DFT results

According to DFT-HSE06, Zr$_{6}$Ta$_{2}$O$_{17}$ in Ima2, no. 46 (temperature: 300) has a share of the heat-carrying phonons' scattering that is by four-phonon collisions at 300 K by the Boltzmann equation in HSE06 of 4.4 % and a free path beyond which half of the heat is carried at 300 K by the Boltzmann equation in HSE06 of 14.4 nm.